crystal	symmetry	functional	remark	result
Ga3Al5N8	Cm	PET-OMat-S (machine-learned potential)	-	unit cell volume 353.4 Å³; number of formula units Z 2
Hg2Cd6S7Se	P3m1	PET-OMAD-S (machine-learned potential)	-	volume of the unit cell 404.8 Å³; number of formula units Z 1
CaTeO4	P6222	PBEsol	-	cell volume V (Z = 3) 329.3 Å³
SrPbBr4	P4/nmm	r2SCAN+D3(BJ)	-	cell volume V 383.6 Å³; number of formula units Z 2; volume per atom 31.96 Å³
Sr2RuPbO6	I4/m	MACE-MPA-0 (machine-learned potential)	-	cell volume V 289.9 Å³; number of atoms in the cell 20; volume per atom 14.49 Å³
RbK2CrO4	I-42m	r2SCAN+U	-	cell volume (Z = 2) 301.1 Å³
Tl2InGaTe4	P4/nbm	r2SCAN+rVV10	-	volume of the conventional unit cell 509.1 Å³; number of formula units Z 2
GaAlSb2	Pmn21	r2SCAN+rVV10	-	conventional cell volume (8 atoms) 230.6 Å³
VRu3	P63/mmc	r2SCAN	-	volume of the unit cell (8 atoms) 107.5 Å³
ordered LiSr0.75Ca0.25As	P63mc	r2SCAN+rVV10	-	cell volume V (24 atoms) 545.3 Å³
Tb2Pt3Al5	Cmc21	r2SCAN	-	unit cell volume (40 atoms) 722.4 Å³
B2 AgZn	-	r2SCAN	-	cell volume (2 atoms) 31.16 Å³; volume per atom 15.58 Å³
Ca2Pt5Be4	Fmmm	r2SCAN	-	volume of the conventional unit cell 688.6 Å³; number of atoms in the cell 44
Sc2SiSe	R-3m	SevenNet-l3i5 (machine-learned potential)	-	volume of the conventional unit cell (hexagonal axes) 245.4 Å³; number of formula units Z 3
MnGe2SeTe2	I4/mmm	r2SCAN	not the ground state	conventional cell volume (12 atoms) 296.6 Å³
LaNbO4 (lanthanum niobate)	Pmc21	PBE	-	unit cell volume (12 atoms) 164.8 Å³; volume per atom 13.74 Å³